| Compound | Space group | Method | Unit-cell volume [Å³] | Number of formula units Z | Volume per atom [Å³] |
|---|---|---|---|---|---|
| AgSn2 | Pnnm, No. 58 | PBEsol | 149.0 | 2 | 24.83 |